Calculated properties

TASK predicts that C7H10O5 [P1] (at 3 gigapascals) has a theoretical Eg of 5.71 eV.
r2SCAN+rVV10 shifted to the HSE06 gap predicts that ThSe2Br2 [C2/m] has a long-wavelength refractive index of 2.22, an electronic dielectric constant of 4.92, a n(589 nm) of 2.33, a birefringence in the long-wavelength limit of 0.238, a birefringence at 589 nm of 0.291 and a direct absorption onset at α = 1 μm⁻¹ of 2.80 eV.
r2SCAN + spin-orbit coupling gives BTe [R-3m] a thermopower S (undoped, T = 900 K) of -133 μV/K.
r²SCAN gives Fe4Rh15Ir [P4/mmm] a total DOS at the Fermi energy calculated with SOC of 0.89 per eV per atom and a cohesive energy with SOC of 5.27 eV per atom.
r²SCAN gives the (20-1) surface of Y2CuGa2 [C2/m] (ending in Y over YGa) a tensile surface stress τ averaged over in-plane directions of 1.2 N/m.
r2SCAN+rVV10 with HSE06 band edges predicts that a tetragonal AlGaAs2(100) [zincblende (110)]/cubic Mg2Ge(111) stack has a valence band offset ΔEv (positive if lower in Mg2Ge) of -0.50 eV and a conduction band offset ΔEc (positive if lower in Mg2Ge) of 0.82 eV.
r²SCAN gives Cd and O on each other's sites in CdO [I4/mcm] (charge: 0) a swap energy ΔE_swap for two nearby atoms of 7.33 eV.
r²SCAN gives Au6AlGe [I4/mmm] an Im ε_inter at ħω = 0.5 eV of 80, an Im ε_inter at ħω = 0.75 eV of 39, an Im ε_inter at ħω = 1 eV of 30, an Im ε_inter at ħω = 1.25 eV of 31, an Im ε_inter at ħω = 1.5 eV of 26 and an Im ε_inter at ħω = 2 eV of 21.
DD-RSH-CAM gives zirconium on the yttrium site (ZrY) in Rb2TbYO4 [P-3m1] (remark: further charges may be stable; 4f levels left out) an ε(+1/0) − Ev of 6.14 eV and an Ec − ε(+1/0) of 0.78 eV.
r²SCAN gives ScAlCO [P63mc] a Kurtz–Perry effective second-harmonic generation coefficient dKP of 17.0 pm/V, a maximum second-order NLO coefficient d for co-polarized fundamental and SH waves of 28.8 pm/V and a Miller's delta of 0.078 pm/V.
r²SCAN predicts that Ni12SiAs3 [P4/mmm] has a number of 3d electrons per nickel atom in filled states of 8.9, an occupied Ni 3d band centre relative to EF of -2.21 eV, a number of 3p electrons per silicon atom in filled states of 3.0, an occupied Si 3p band centre relative to EF of -5.26 eV, a number of 4s electrons per arsenic atom in filled states of 1.7 and an occupied As 4s band centre relative to EF of -12.84 eV.
r²SCAN gives Mg3Cu4Al7 [C2/m] a bare intraband plasma frequency ħω_p of 5.73 eV, a smallest principal value of unscreened ħω_p of 4.94 eV, a lowest bulk plasmon energy of 14.83 eV, a −ε1/ε2 at 633 nm of 0.59, an αs (opaque sample) of 25 % and a visible light transmission (VLT) through a 10 nm film of 13 %.
r²SCAN predicts that In6ReO12 [R-3] (absolute temperature 300 K) has a median free path ℓ of the phonons that carry heat of 13 nm, a thermal-conductivity-weighted median phonon group velocity of 2.7 km/s and a median phonon scattering time for heat-carrying modes of 4.1 ps.
r2SCAN+rVV10 shifted to the HSE06 gap predicts that Rb2CuRhBr6 [P-3m1] has an ordinary refractive index at 589 nm of 2.07 and a nc(589 nm) of 2.78.
r²SCAN predicts that V4AuGaC2 [P-6m2] has a number of 3d electrons per vanadium atom in filled states of 3.9, an occupied V 3d band centre relative to EF of -2.64 eV, a number of 5d electrons per gold atom in filled states of 9.6, an occupied Au 5d band centre relative to EF of -5.07 eV, a number of 4s electrons per gallium atom in filled states of 1.2 and an occupied Ga 4s band centre relative to EF of -6.60 eV.
r2SCAN+U gives CaCrGe2O6 [P21/c] a Cr quadrupolar coupling constant CQ (absolute value) of 9.65 MHz and a highest nuclear quadrupole resonance frequency of chromium of 4.85 MHz.
r2SCAN+rVV10 gives Ba2Ag2Te3 [C2/m] a magnetic moment per atom of 0.00 μB per atom.
r²SCAN gives Nd3Pt7Sb4 [C2/m] a neodymium 5d density of states at the Fermi energy per eV per neodymium atom of 0.45, a platinum 5d density of states at the Fermi energy per eV per platinum atom of 0.35, an antimony 5s density of states at the Fermi energy per eV per antimony atom of 0.037 and an antimony 5p density of states at the Fermi energy per eV per antimony atom of 0.42.
r²SCAN gives LiCa3OsO6 [R-3c] an atomisation energy per atom of 5.51 eV per atom.
r²SCAN gives AgNb3O8 [Ibam] a highest longitudinal-optic (LO) polar mode frequency of 832 1/cm.
r²SCAN predicts that YRu2Ge2 [I4/mmm] has a magnetic moment per atom of 0.00 μB per atom.
HSE predicts that pyroxene-type BiGaO3 has a HSE06 birefringence at 193 nm of 0.449 and a HSE06 refractive index at 193 nm of 2.56.
r²SCAN predicts that LaNiPdGa2 [P4/nmm] has an absorption cross section per unit volume of a small sphere in water from 400 to 700 nm of 22 μm²/μm³ and an absorption cross section per unit volume of a small sphere in water from 700 to 1350 nm of 5.9 μm²/μm³.
r2SCAN+rVV10 predicts that C10H14N2O4Se [P21] has an average net Bader charge per C atom of 0.50 e, an average net Bader charge per H atom of 0.17 e, an average net Bader charge per O atom of -1.22 e, an average net Bader charge per N atom of -1.31 e and an average net Bader charge per Se atom of 0.10 e.